Computed values

MgAgZn (P-6m2, #187)
functional: r2SCAN meta-GGA
cell volume V: 52.01 Å³
number of formula units Z: 1

C28H14Cl2N4 (P-1)
functional: vdW-DF2
cell volume V (Z = 1): 539.1 Å³
volume per atom: 11.23 Å³